Calculated properties

compound & space group & functional & lowest zone-center optical phonon frequency (negative if imaginary) [1/cm] \\
\hline
Cd$_{2}$ZnGe & No. 216 & r2SCAN & 32.35 \\
W$_{3}$Nb$_{2}$ & No. 166 & SevenNet-l3i5 (machine-learned potential) & 94.40 \\